According to DFT-r2SCAN, LiAc2NbO6 (space group P2_1/c) has an energy separation ΔE to the next valence band of 0.00 eV.